Simulation summary

| Compound | Symmetry | Functional | Remark | Result |
|---|---|---|---|---|
| AgRhS2 | R-3m | DFT-PBEsol | - | volume of the conventional unit cell (hexagonal axes, Z = 3) 225.5 Å³ |
| HfCr2AlC2 | P63/mmc | PET-OMat-S (machine-learned potential) | - | volume of the conventional unit cell (12 atoms) 143.3 Å³ |
| Hf2 S8 Ti1 Zr1 | I-42m, #121 | DFT-PBEsol | - | volume of the conventional unit cell 473.0 Å³; number of formula units Z 2 |
| RbY2TlS4 | P-6m2 | rSCAN | - | volume of the conventional unit cell 212.8 Å³; number of formula units Z 1 |
| Pd2 Pt1 Sc3 Sn3 | P-6, #174 | PET-OMAD-S (machine-learned potential) | - | volume of the conventional unit cell (9 atoms) 170.5 Å³ |
| Al4 As2 P1 Sb1 | Amm2, #38 | GFN1-xTB (tight binding) | - | volume of the conventional unit cell 358.1 Å³; number of atoms in the cell 16 |
| O1 Rb1 | Immm, #71 | BLYP | - | volume of the conventional unit cell 195.2 Å³; number of atoms in the cell 8 |
| cubic SrSnO3 | - | DFT-PBE | - | volume of the conventional unit cell 69.08 Å³; number of atoms in the cell 5; volume per atom 13.82 Å³ |
| D022 TiAl3 | - | RPBE | - | volume of the conventional unit cell (Z = 2) 128.9 Å³ |
| O4 Ra2 Si1 | P3m1, #156 | DFT (r2SCAN) | - | volume of the conventional unit cell (7 atoms) 135.6 Å³; volume per atom 19.37 Å³ |
| δ-Ni2Al3 | P-3m1 | OFR2 | - | volume of the conventional unit cell (Z = 1) 67.13 Å³; volume per atom 13.43 Å³ |
| Na2 S5 | C2/m, #12 | DFT (r2SCAN) | - | volume of the conventional unit cell (14 atoms) 293.5 Å³; volume per atom 20.97 Å³ |
| Au1 H2 Na1 O2 | Pm, #6 | PET-OMat-S (machine-learned potential) | doubtful: it relaxed to a cell whose proportions differ from the given one's by over 8% | volume of the conventional unit cell (Z = 1) 70.08 Å³ |
| Al3 Co4 Sn1 | R-3m, #166 | DFT (r2SCAN) | - | volume of the conventional unit cell (hexagonal axes) 297.1 Å³; number of formula units Z 3 |
| S8 Ti5 | C2/m, #12 | DFT (r2SCAN) | - | volume of the conventional unit cell 471.6 Å³; number of formula units Z 2 |
| (H3O)Br·H2O | P1, #1 | optB86b-vdW | - | volume of the conventional unit cell (Z = 1) 95.76 Å³; volume per atom 11.97 Å³ |